Simulation summary

compound & symmetry & method & result & experiment \\
\hline
orthorhombic YIr & Pnma & r²SCAN & hull distance 74 meV per atom; cohesive energy (E$_{coh}$) 6.41 eV/atom; DOS at E$_{F}$ 0.24 per eV per atom; unrenormalised electronic heat capacity coefficient 1.14 mJ/(mol K²); volumetric mass density 10.68 g/cm3; E$_{form}$ (SOC) -0.771 eV/atom & YIr (phase not stated): formation enthalpy = -132 kJ/mol (298 K, high temperature calorimetry) \\
KEu2Cd2Sb3 & Pnma & r²SCAN+rVV10 & hull distance 0.0 meV per atom; cohesive energy (E$_{coh}$) 2.94 eV/atom; DOS at E$_{F}$ 0.11 per eV per atom; unrenormalised electronic heat capacity coefficient 2.00 mJ/(mol K²); volumetric mass density 6.43 g/cm3; E$_{form}$ (SOC) -0.845 eV/atom & - \\
orthorhombic Sc$_{3}$Zr$_{2}$In & Pmc2$_{1}$ & r²SCAN & hull distance 106 meV per atom; cohesive energy (E$_{coh}$) 4.46 eV/atom; DOS at E$_{F}$ 0.68 per eV per atom; unrenormalised electronic heat capacity coefficient 9.60 mJ/(mol K²); volumetric mass density 5.09 g/cm3 & - \\
BaLa4Se5 & C2/m & r²SCAN+rVV10 & hull distance 27 meV per atom; cohesive energy (E$_{coh}$) 5.54 eV/atom; DOS at E$_{F}$ 0.53 per eV per atom; unrenormalised electronic heat capacity coefficient 12.6 mJ/(mol K²); volumetric mass density 6.16 g/cm3 & - \\